* rhombohedral SbGaSe2Te (space group R3m, #160): PET-OMAD-S+D3(BJ) (machine-learned potential) unit cell volume (hexagonal axes, Z = 3) 396.0 Å³
* orthorhombic Sr2SnTiO6 (space group Pmm2, #25): r2SCAN unit-cell volume 127.2 Å³, number of formula units Z 1
* hexagonal iron(II) telluride (space group P63/mmc, #194): rSCAN unit-cell volume 79.38 Å³, number of atoms in the cell 4, volume per atom 19.85 Å³
* orthorhombic DyV2Fe10 (space group Immm, #71): r2SCAN volume of the unit cell 348.1 Å³, number of atoms in the cell 26